DFT results

r2SCAN+rVV10 predicts that LaInSnBi in Pmmm has a plasma frequency of 6.55 eV, a vF,rms of 9.97 ×10⁵ m/s, a ρ0λ product of 12.1 ×10⁻¹⁶ Ω m², a min. plasma freq. of 5.34 eV, a ħω_p (max) of 7.46 eV and a resistivity–mean free path product along the best axis of 9.45 ×10⁻¹⁶ Ω m². r2SCAN meta-GGA gives Be2Hf in #191 a plasma frequency of 5.59 eV, a vF,rms of 5.63 ×10⁵ m/s, a ρ0λ product of 9.01 ×10⁻¹⁶ Ω m², a min. plasma freq. of 5.18 eV, a ħω_p (max) of 6.34 eV and a resistivity–mean free path product along the best axis of 6.99 ×10⁻¹⁶ Ω m². r2SCAN meta-GGA gives Ga2Rh3Nb in #123 a plasma frequency of 5.24 eV, a vF,rms of 6.81 ×10⁵ m/s, a ρ0λ product of 12.6 ×10⁻¹⁶ Ω m², a min. plasma freq. of 4.87 eV, a ħω_p (max) of 5.42 eV and a resistivity–mean free path product along the best axis of 11.3 ×10⁻¹⁶ Ω m². r2SCAN meta-GGA gives Hf2Ti4C3P3 in C2/c a plasma frequency of 3.91 eV, a vF,rms of 3.73 ×10⁵ m/s, a ρ0λ product of 12.7 ×10⁻¹⁶ Ω m², a min. plasma freq. of 2.33 eV, a ħω_p (max) of 4.50 eV and a resistivity–mean free path product along the best axis of 9.62 ×10⁻¹⁶ Ω m². r2SCAN meta-GGA gives Sn4PdIrCa2 in #38 a plasma frequency of 4.19 eV, a vF,rms of 6.46 ×10⁵ m/s, a ρ0λ product of 19.1 ×10⁻¹⁶ Ω m², a min. plasma freq. of 3.79 eV, a ħω_p (max) of 4.38 eV and a resistivity–mean free path product along the best axis of 16.7 ×10⁻¹⁶ Ω m². r2SCAN meta-GGA predicts that Cu6La2P5 in #139 has a plasma frequency of 3.67 eV, a vF,rms of 4.85 ×10⁵ m/s, a ρ0λ product of 19.0 ×10⁻¹⁶ Ω m², a min. plasma freq. of 3.62 eV, a ħω_p (max) of 3.76 eV and a resistivity–mean free path product along the best axis of 18.7 ×10⁻¹⁶ Ω m². r2SCAN meta-GGA gives AuPtSrBa in #156 a plasma frequency of 4.20 eV, a vF,rms of 7.19 ×10⁵ m/s, a ρ0λ product of 21.5 ×10⁻¹⁶ Ω m², a min. plasma freq. of 2.66 eV, a ħω_p (max) of 6.23 eV and a resistivity–mean free path product along the best axis of 11.0 ×10⁻¹⁶ Ω m². r2SCAN meta-GGA gives Rh3Ir4Pt2 in C2/m a plasma frequency of 6.63 eV, a vF,rms of 4.57 ×10⁵ m/s, a ρ0λ product of 5.52 ×10⁻¹⁶ Ω m², a min. plasma freq. of 6.13 eV, a ħω_p (max) of 6.97 eV and a resistivity–mean free path product along the best axis of 5.03 ×10⁻¹⁶ Ω m². r2SCAN meta-GGA predicts that Ti4PdIn5 in P4/mmm has a plasma frequency of 2.86 eV, a vF,rms of 3.29 ×10⁵ m/s, a ρ0λ product of 21.1 ×10⁻¹⁶ Ω m², a min. plasma freq. of 1.92 eV, a ħω_p (max) of 3.23 eV and a resistivity–mean free path product along the best axis of 17.0 ×10⁻¹⁶ Ω m². r2SCAN meta-GGA predicts that Al7Au12Ba2 in #174 has a plasma frequency of 3.69 eV, a vF,rms of 5.91 ×10⁵ m/s, a ρ0λ product of 22.4 ×10⁻¹⁶ Ω m², a min. plasma freq. of 2.93 eV, a ħω_p (max) of 4.87 eV and a resistivity–mean free path product along the best axis of 13.7 ×10⁻¹⁶ Ω m². r2SCAN meta-GGA predicts that CrVC in #43 has a plasma frequency of 2.64 eV, a vF,rms of 2.23 ×10⁵ m/s, a ρ0λ product of 16.7 ×10⁻¹⁶ Ω m², a min. plasma freq. of 2.48 eV, a ħω_p (max) of 2.76 eV and a resistivity–mean free path product along the best axis of 16.1 ×10⁻¹⁶ Ω m². r2SCAN meta-GGA predicts that Ir3Si2 in #164 has a plasma frequency of 6.62 eV, a vF,rms of 11.0 ×10⁵ m/s, a ρ0λ product of 12.8 ×10⁻¹⁶ Ω m², a min. plasma freq. of 5.90 eV, a ħω_p (max) of 6.95 eV and a resistivity–mean free path product along the best axis of 11.7 ×10⁻¹⁶ Ω m². r2SCAN meta-GGA gives AlZrPt2 in #194 a plasma frequency of 4.16 eV, a vF,rms of 4.37 ×10⁵ m/s, a ρ0λ product of 14.2 ×10⁻¹⁶ Ω m², a min. plasma freq. of 3.25 eV, a ħω_p (max) of 4.55 eV and a resistivity–mean free path product along the best axis of 12.2 ×10⁻¹⁶ Ω m². r2SCAN meta-GGA gives AlHfIr2 in #123 a plasma frequency of 5.13 eV, a vF,rms of 8.06 ×10⁵ m/s, a ρ0λ product of 15.7 ×10⁻¹⁶ Ω m², a min. plasma freq. of 1.91 eV, a ħω_p (max) of 8.46 eV and a resistivity–mean free path product along the best axis of 5.96 ×10⁻¹⁶ Ω m². r2SCAN+rVV10 predicts that Bi5ZnLa8 in #82 has a plasma frequency of 1.46 eV, a vF,rms of 1.64 ×10⁵ m/s, a ρ0λ product of 40.6 ×10⁻¹⁶ Ω m², a min. plasma freq. of 1.16 eV, a ħω_p (max) of 1.59 eV and a resistivity–mean free path product along the best axis of 35.0 ×10⁻¹⁶ Ω m². r2SCAN meta-GGA predicts that BiCuPd2 in #123 has a plasma frequency of 5.21 eV, a vF,rms of 7.49 ×10⁵ m/s, a ρ0λ product of 14.2 ×10⁻¹⁶ Ω m², a min. plasma freq. of 4.76 eV, a ħω_p (max) of 6.01 eV and a resistivity–mean free path product along the best axis of 10.9 ×10⁻¹⁶ Ω m². r2SCAN meta-GGA predicts that Ti3Y2Ge4 in #14 has a plasma frequency of 2.15 eV, a vF,rms of 2.43 ×10⁵ m/s, a ρ0λ product of 27.8 ×10⁻¹⁶ Ω m², a min. plasma freq. of 1.92 eV, a ħω_p (max) of 2.29 eV and a resistivity–mean free path product along the best axis of 24.8 ×10⁻¹⁶ Ω m². r2SCAN meta-GGA gives Ga4Bi in Imma a plasma frequency of 7.16 eV, a vF,rms of 10.7 ×10⁵ m/s, a ρ0λ product of 11.1 ×10⁻¹⁶ Ω m², a min. plasma freq. of 5.56 eV, a ħω_p (max) of 8.42 eV and a resistivity–mean free path product along the best axis of 8.43 ×10⁻¹⁶ Ω m². r2SCAN+U+rVV10 predicts that Rb3Cu2Br2Cl5 in I4/mmm has a plasma frequency of 1.73 eV, a vF,rms of 4.51 ×10⁵ m/s, a ρ0λ product of 77.3 ×10⁻¹⁶ Ω m², a min. plasma freq. of 0.05 eV, a ħω_p (max) of 2.12 eV and a resistivity–mean free path product along the best axis of 51.5 ×10⁻¹⁶ Ω m². r2SCAN meta-GGA predicts that Ga2Zn2Cu7 in #44 has a plasma frequency of 6.87 eV, a vF,rms of 9.39 ×10⁵ m/s, a ρ0λ product of 10.4 ×10⁻¹⁶ Ω m², a min. plasma freq. of 5.71 eV, a ħω_p (max) of 7.83 eV and a resistivity–mean free path product along the best axis of 8.47 ×10⁻¹⁶ Ω m². r2SCAN meta-GGA gives Au2LaSb in #59 a plasma frequency of 3.51 eV, a vF,rms of 5.53 ×10⁵ m/s, a ρ0λ product of 24.0 ×10⁻¹⁶ Ω m², a min. plasma freq. of 2.82 eV, a ħω_p (max) of 3.99 eV and a resistivity–mean free path product along the best axis of 20.5 ×10⁻¹⁶ Ω m². r2SCAN meta-GGA gives MgMn4S8 in R-3m a plasma frequency of 0.80 eV, a vF,rms of 2.45 ×10⁵ m/s, a ρ0λ product of 194 ×10⁻¹⁶ Ω m², a min. plasma freq. of 0.78 eV, a ħω_p (max) of 0.82 eV and a resistivity–mean free path product along the best axis of 184 ×10⁻¹⁶ Ω m². r2SCAN meta-GGA gives AgPtZr in #107 a plasma frequency of 4.29 eV, a vF,rms of 5.95 ×10⁵ m/s, a ρ0λ product of 16.5 ×10⁻¹⁶ Ω m², a min. plasma freq. of 4.14 eV, a ħω_p (max) of 4.37 eV and a resistivity–mean free path product along the best axis of 16.2 ×10⁻¹⁶ Ω m². r2SCAN meta-GGA predicts that SnCrZnS4 in #74 has a plasma frequency of 2.45 eV, a vF,rms of 3.38 ×10⁵ m/s, a ρ0λ product of 30.9 ×10⁻¹⁶ Ω m², a min. plasma freq. of 2.24 eV, a ħω_p (max) of 2.82 eV and a resistivity–mean free path product along the best axis of 27.3 ×10⁻¹⁶ Ω m². r2SCAN meta-GGA gives CaAg2Sn2 in I4/mmm a plasma frequency of 5.31 eV, a vF,rms of 9.06 ×10⁵ m/s, a ρ0λ product of 16.5 ×10⁻¹⁶ Ω m², a min. plasma freq. of 4.95 eV, a ħω_p (max) of 5.96 eV and a resistivity–mean free path product along the best axis of 13.0 ×10⁻¹⁶ Ω m². r2SCAN meta-GGA predicts that Ir2TiCaSi in #119 has a plasma frequency of 3.65 eV, a vF,rms of 3.65 ×10⁵ m/s, a ρ0λ product of 14.7 ×10⁻¹⁶ Ω m², a min. plasma freq. of 3.56 eV, a ħω_p (max) of 3.69 eV and a resistivity–mean free path product along the best axis of 14.1 ×10⁻¹⁶ Ω m². r2SCAN meta-GGA predicts that CuZr2As4 in #115 has a plasma frequency of 4.78 eV, a vF,rms of 9.08 ×10⁵ m/s, a ρ0λ product of 21.0 ×10⁻¹⁶ Ω m², a min. plasma freq. of 1.72 eV, a ħω_p (max) of 5.72 eV and a resistivity–mean free path product along the best axis of 14.9 ×10⁻¹⁶ Ω m². r2SCAN meta-GGA gives Ru2Si in #12 a plasma frequency of 4.12 eV, a vF,rms of 3.71 ×10⁵ m/s, a ρ0λ product of 11.7 ×10⁻¹⁶ Ω m², a min. plasma freq. of 2.34 eV, a ħω_p (max) of 4.97 eV and a resistivity–mean free path product along the best axis of 8.68 ×10⁻¹⁶ Ω m². r2SCAN meta-GGA gives GaCo5Mn4 in #123 a plasma frequency of 3.13 eV, a vF,rms of 2.65 ×10⁵ m/s, a ρ0λ product of 15.6 ×10⁻¹⁶ Ω m², a min. plasma freq. of 0.30 eV, a ħω_p (max) of 3.83 eV and a resistivity–mean free path product along the best axis of 10.4 ×10⁻¹⁶ Ω m². r2SCAN meta-GGA predicts that Ti8C3ON3 in #166 has a plasma frequency of 3.87 eV, a vF,rms of 3.13 ×10⁵ m/s, a ρ0λ product of 11.5 ×10⁻¹⁶ Ω m², a min. plasma freq. of 3.68 eV, a ħω_p (max) of 3.96 eV and a resistivity–mean free path product along the best axis of 11.1 ×10⁻¹⁶ Ω m². r2SCAN meta-GGA predicts that Ni3Dy2Si5 in #72 has a plasma frequency of 3.32 eV, a vF,rms of 5.18 ×10⁵ m/s, a ρ0λ product of 24.9 ×10⁻¹⁶ Ω m², a min. plasma freq. of 2.63 eV, a ħω_p (max) of 3.69 eV and a resistivity–mean free path product along the best axis of 20.1 ×10⁻¹⁶ Ω m². r2SCAN meta-GGA predicts that Hf4C3 in #166 has a plasma frequency of 3.12 eV, a vF,rms of 3.77 ×10⁵ m/s, a ρ0λ product of 21.2 ×10⁻¹⁶ Ω m², a min. plasma freq. of 2.41 eV, a ħω_p (max) of 3.42 eV and a resistivity–mean free path product along the best axis of 17.5 ×10⁻¹⁶ Ω m².